GaIn₃S₂Te₂ (Pm) / DFT-PBEsol / formation energy per atom -0.4 eV atom⁻¹
(112) In₅LaPd surface (P4/mmm) / r2SCAN+rVV10 / γ_surf 0.9 J/m^2
C₆H₂B₂Cl₂Se₄ (P-1), (001) in-plane biaxial strain of -1% / HSE06+D3(BJ) (remark: doubtful) / harmonic mean of the directional hole effective masses 2.522 m₀
Ti2IrPtCu2Al2 (P-4m2) / DFT-r2SCAN / volume 14 Å³/atom
Ag₂Sr₃Zn₄ (C2/m) / DFT-r2SCAN / interband contribution to ε2 at 3 eV 3.3 / interband contribution to ε2 at 5 eV 3.2
Ir₃MnSc₂ (P-3m1) / mBEEF / computed band gap Eg 0.0 eV
monoclinic Cl₃Cr / r2SCAN+U+rVV10 / hydrostatic pressure coefficient of the energy gap -4.2 meV/GPa / computed V(dE_g/dV) 0.09 eV / computed slope of the minimum direct gap vs. ln(V/V0) 1.20 eV / volume scaling exponent of the magnetic moment 0.08 / K 20.7 GPa
B1 PbTe / r2SCAN+rVV10 / me* 0.19 m₀ [expt.: electron mass 0.21 m_e (halite, density-of-states)]
FeIr5 (P4/mmm) / DFT-r2SCAN / abs(m_spin) on Fe (SOC) 3.01 μB
Cd3Hg3TeS3Se2 (Cm) / DFT-r2SCAN / formation energy per atom -0.5 eV atom⁻¹
Y₀.₂₀₈Sc₁.₇₉₂O₃ (Ia-3), statistically disordered mixed crystal / DFT-r2SCAN / volume 12 Å³/atom
As₂CaF₂₀Xe₄ (P2₁) / r2SCAN+rVV10 / Nv at 300 K 1.9e+21 cm^-3 / energy spacing of the two uppermost valence bands 0.00 eV
As₄Ba₃Ga₂ (C2/c) / r2SCAN+rVV10 / electric field gradient Vzz at Ga -0.42 ×10²¹ V/m² / Ga quadrupolar asymmetry parameter ηQ 0.76 / abs(CQ) for Ga 1.73 MHz / highest Ga NQR frequency 0.942 MHz
As₂Ga₂NSb (Imm2) / vdW-DF2 (remark: doubtful: it includes the strain energy of another functional's geometry) / formation energy per atom 0.2 eV atom⁻¹
Fe₂Hf₃Se₄Ti₃Zr₆ (P31m), external pressure of 3 GPa / DFT-r2SCAN / volume 18 Å³/atom
Al₀.₅Ga₀.₅P₀.₈₁₂₅Sb₀.₁₈₇₅/GaAs heterostructure, coherently strained to (110)-oriented GaAs / HSE06 + SOC / conduction band offset (second layer relative to the first layer) -0.103 eV / valence band offset (first layer relative to the second layer) -0.289 eV / computed bandgap of the first layer 1.697 eV / computed bandgap of the second layer 1.304 eV
Na₂O₃Pd (C2/m) / DFT-PBEsol / Debye temperature ΘD from the average sound velocity 503.2 K
LiCePu2S4 (P2/m) / DFT-r2SCAN / average Bader charge of Li 0.92 e / average Bader charge of Ce 1.70 e / average Bader charge of Pu 1.56 e / average Bader charge of S -1.43 e
(101) In₂S₈Zn₅ surface (P2) / DFT-r2SCAN / γ_surf 0.6 J/m^2
Cu5HgSn2Te4Se4 (P-42m) / DFT-r2SCAN / theoretical density 6.27 g/cc / formation energy ΔEcp relative to the most competing phases 21 meV per atom / cohesive energy 3.10 eV atom⁻¹ / N(EF) 0.30 per eV per atom
Sr2HoNbO6 (P21/c) / DFT-r2SCAN / electric field gradient Vzz at Sr -4.62 ×10²¹ V/m² / Sr quadrupolar asymmetry parameter ηQ 0.30 / abs(CQ) for Sr 34.1 MHz / highest Sr NQR frequency 5.64 MHz / electric field gradient Vzz at Nb 1.30 ×10²¹ V/m² / Nb quadrupolar asymmetry parameter ηQ 0.72
BaNiPtGe2 (I-4m2) / DFT-r2SCAN / σ_abs/V for a small spherical nanoparticle in water at λ = 400–700 nm 25 μm²/μm³ / σ_abs/V for a small spherical nanoparticle in water at λ = 700–1350 nm 6.5 μm²/μm³
CdGeN₂ (Pna2₁) / an estimate of the branch point (r2SCAN) / EBP − E_VBM 1.83 eV
wurtzite OZn (P6₃mc), complex formed by Cu at the Zn position and Al at the Zn position / PBE0 / (+1/0) level relative to the valence band maximum 2.66 eV